Within r²SCAN, Zn3Te2Se (space group Cc) is found to have a lattice contribution to the thermal conductivity at 300 K, maximized over direction (Boltzmann equation, r2SCAN functional) of 11.07 W/m-K and a r2SCAN isotope effect P = (κ$_{pure}$ − κ$_{nat}$)/κ$_{nat}$ on the lattice thermal conductivity at 300 K of 3.3 %. Holes in PbMgF6 (space group R-3) was studied in r2SCAN + spin-orbit coupling (remark: The holes are so heavy that they may hop rather than move in bands, which the calculation assumes), where its Seebeck coefficient at 900 K and a carrier concentration of 1e+18 cm⁻³ equals 943 μV K⁻¹, its Seebeck coefficient at 900 K and a carrier concentration of 1e+19 cm⁻³ equals 745 μV K⁻¹, its Seebeck coefficient at 900 K and a carrier concentration of 1e+20 cm⁻³ equals 547 μV K⁻¹ and its Seebeck coefficient at 900 K and a carrier concentration of 1e+21 cm⁻³ equals 348 μV K⁻¹. Within HSE06, AgCuAl2 (space group R3m) is found to have a density of states N(E) averaged over approximately E$_F$ ± 0.2 eV of 0.318 states/eV per atom. BaZnGa2 (space group Cmcm) was studied in r²SCAN, where its D$_{calc}$ equals 5.881 g/cm³, its average nearest-neighbour interatomic distance equals 2.806 angstrom, its a equals 4.233 angstrom, its cell length b equals 12.81 angstrom, its unit-cell parameter c equals 7.125 angstrom and its average Zn-site bond length (6 nearest neighbors) equals 2.601 angstrom. Within r²SCAN, EuFe2Si2 (space group I4/mmm) is found to have a ρλ product along the least favorable axis of 28.0 ×10⁻¹⁶ Ω m². Holes in Ga7Se10 (space group R32) was studied in HSE06 (remark: The holes are so heavy that they may hop rather than move in bands, which the calculation assumes), where its peak τ-scaled power factor σS²/τ at 300 K equals 4.6 ×10¹⁰ W/(m K² s), its peak τ-scaled power factor σS²/τ at 600 K equals 5.0 ×10¹⁰ W/(m K² s) and its peak τ-scaled power factor σS²/τ at 900 K equals 7.0 ×10¹⁰ W/(m K² s). Within r2SCAN+rVV10, La3AlSe6 (space group Cmc21) is found to have an electron effective mass m$_e$* along the a direction of 0.44 mₑ, an effective electron mass in the b direction of 1.8 mₑ and an effective electron mass in the c direction of 3.5 mₑ. orthorhombic Co$_2$SbSc$_6$ (space group Immm) was studied in r²SCAN, where its Fermi-level DOS projected onto Sc 3d orbitals (per eV per Sc atom) equals 0.62, its Fermi-level DOS projected onto Co 3d orbitals (per eV per Co atom) equals 0.37, its Fermi-level DOS projected onto Sb 5s orbitals (per eV per Sb atom) equals 0.015 and its Fermi-level DOS projected onto Sb 5p orbitals (per eV per Sb atom) equals 0.068. triclinic C$_{14}$H$_{16}$FN$_5$O$_3$ (space group P$\bar{1}$) was studied in r2SCAN+rVV10, where its effective electron mass at 3° to the a direction equals 1.6 mₑ, its m$_e$* at 20° from [1$\bar{1}$$\bar{1}$] equals 10 mₑ and its effective mass of electrons (12° from the normal to the a–c plane) equals 36 mₑ. Within r²SCAN, orthorhombic NiNpS$_5$Sr$_2$ (space group Cmc2$_1$) is found to have a m$_h$* (∥ a) of 0.41 mₑ, a m*$_h$,∥c of 2.1 mₑ and a m$_h$* along b of 33 mₑ. Within HSE03, hexagonal AuRh$_3$ (space group P$\bar{6}$m2) is found to have a density of states N(E) averaged over approximately E$_F$ ± 0.2 eV of 1.327 states/eV per atom and a mean carrier speed at the Fermi energy of 3.491 10⁵ m/s. orthorhombic C$_2$LaMn$_2$ (space group Fddd) was studied in r²SCAN, where its unscreened Drude plasma energy equals 2.13 eV, its lowest principal unscreened plasma frequency equals 1.93 eV, its first (lowest) plasmon energy equals 11.87 eV, its total solar absorptance of an opaque surface equals 50 %, its VLT (10 nm film) equals 29 % and its width of the hyperbolic frequency range equals 0.00 eV. monoclinic AlBa$_2$PSi (space group P2$_1$/m) was studied in r2SCAN+rVV10, where its bulk elastic modulus equals 33 GPa. cubic AlCo$_2$Zr (space group Fm$\bar{3}$m) was studied in r2SCAN + spin-orbit coupling, where its orbital magnetic moment of cobalt with spins along c equals 0.041 Bohr magnetons and its orbital magnetic moment of cobalt with spins along the a axis equals 0.043 Bohr magnetons. tetragonal AuTi$_3$Zn$_2$ (space group P4/mmm) was studied in r²SCAN, where its ρλ product along the least favorable axis equals 28.3 ×10⁻¹⁶ Ω m². Within HSE06, the $\mathrm{Zn_{In}}$–$\mathrm{Mo_{In}}$ pair in bixbyite indium sesquioxide is found to have a μ$_{spin}$(q = +2) of 0 Bohr magnetons and a μ$_{spin}$(q = +1) of 1 Bohr magnetons. Within r2SCAN+rVV10 with HSE06 band edges, interstitial Na in KNaTe (space group Pnma) (in the growth that favours it most) is found to have a formation energy with the Fermi level at midgap of 0.12 eV. cubic strontium difluoride (space group Fm$\bar{3}$m) was studied in rVV10, where its bulk elastic modulus equals 73 GPa. In experiments on it, the bulk modulus is 74 GPa. The $\mathrm{Fe_{Ge}}$ defect in A15 GeMo$_3$ (1 in every 8 substituted) was studied in OFR2 (remark: doubtful: it includes the strain energy of another functional's geometry), where its energy of substitution equals 0.85 eV. Within r²SCAN, tetragonal BaMn$_2$P$_2$ (space group I4/mmm) is found to have an asymptotic Curie temperature of -3060 K and a speed of the fastest magnons of 45 km/s. Within r²SCAN, hexagonal B$_6$Nb$_2$V (space group P6/mmm) is found to have an optical dielectric constant (real part, 633 nm) of -10 and an absorptive part ε$_2$ of the complex permittivity for 633 nm light of 18. trigonal C$_6$NaSiSrZn (space group P3m1) was studied in r²SCAN, where its mean atomic volume equals 14.4 Å³/atom. Within r²SCAN, rhombohedral GaRh$_3$Y$_2$ (space group R$\bar{3}$m) is found to have a magnitude of the Ga quadrupole coupling constant of 34.5 MHz and a frequency of the uppermost Ga NQR line of 17.2 MHz. Within r²SCAN, tetragonal Ag$_2$Sc (space group I4/mmm) is found to have an optical dielectric constant (real part, 633 nm) of 3.8 and an absorptive part ε$_2$ of the complex permittivity for 633 nm light of 19. CuAu-ordered GaSb$_{0.5}$As$_{0.5}$ was studied in r2SCAN+rVV10 and r2SCAN (remark: signs depend on the cell's orientation), where its piezoelectric charge coefficient d15 equals -5.4 pC/N and its piezoelectric charge coefficient d31 equals -2.6 pC/N. Within r²SCAN, hexagonal P$_4$Rh$_6$Zn (space group P$\bar{6}$m2) is found to have a plasma energy of 2.91 eV, a √⟨v_F²⟩ of 3.35 ×10⁵ m/s, a figure of merit ρ$_{0λ}$ of 21.9 ×10⁻¹⁶ Ω m², a minimum plasma frequency of 2.60 eV, a maximum Drude plasma frequency of 3.44 eV and a resistivity × MFP along the best axis of 16.3 ×10⁻¹⁶ Ω m². monoclinic BiMgO$_5$Ta (space group P2$_1$/c) was studied in r²SCAN, where its formation enthalpy equals -2.48 eV per atom. Within r2SCAN+rVV10, monoclinic BaGePbS$_4$ (space group P2$_1$/m) is found to have a m$_h$* along b of 0.97 mₑ, a m$_h$* (18° from c*) of 1.8 mₑ and a hole effective mass at 18° from the a axis of 5.6 mₑ. Within PET-OMAD-S+D3(BJ) (machine-learned potential), trigonal Mg$_3$Se$_4$Te$_2$Zn$_3$ (space group P3m1) is found to have a Voigt–Reuss–Hill shear modulus of 14.68 GPa, a Young's modulus E in the Hill approximation of 40.28 GPa, an elastic constant C$_{11}$ of 79.22 GPa, an elastic constant C$_{12}$ of 40.63 GPa, an elastic constant C$_{13}$ of 35.19 GPa and an elastic constant C$_{33}$ of 90.16 GPa. orthorhombic SiY$_2$ (space group Cmcm) was studied in r²SCAN, where its nearest-neighbour bond length d(Y–Si) equals 2.92 angstrom. Within r²SCAN, tetragonal Au$_3$Ba$_2$CuGe$_4$ (space group P$\bar{4}$m2) is found to have a nearest-neighbour bond length d(Au–Ge) of 2.61 angstrom, a nearest-neighbour bond length d(Cu–Ge) of 2.61 angstrom and a nearest-neighbour bond length d(Ba–Cu) of 3.47 angstrom. Within r²SCAN, SrMoC (space group P-3m1) is found to have a formation enthalpy of 0.39 eV per atom.